compound; symmetry; theory; result
monoclinic Sb4Se3Te3; C2/m; PET-OMat-S (machine-learned potential); "unit-cell volume 648.1 Å³; number of formula units Z 2"
cubic Sc6MgZnN2; Fm-3m; r²SCAN; "unit cell volume 705.6 Å³; number of formula units Z 4"
monoclinic CuHg2GaTe2S2; C2; optPBE-vdW; unit cell volume (Z = 2) 444.4 Å³
orthorhombic In4Te2S; Pnnm; r²SCAN+rVV10; "unit-cell volume 840.3 Å³; number of atoms in the cell 28; volume per atom 30.01 Å³"